S1 Tl2 (space group P-3m1); r2SCAN; unit-cell volume 95.57 Å³; number of formula units Z 1; volume per atom 31.86 Å³
CuAu-ordered Ga2AsP (space group P-4m2); r2SCAN+D3(BJ); unit-cell volume 85.61 Å³; number of atoms in the cell 4